{"compound": "trigonal AuPd3Sn2", "space_group": "P-3m1, #164", "method": "r²SCAN", "B_0 [GPa]": 138}
{"compound": "tetragonal Mo5ScW4", "space_group": "P4/mmm, #123", "method": "r²SCAN", "B_0 [GPa]": 231}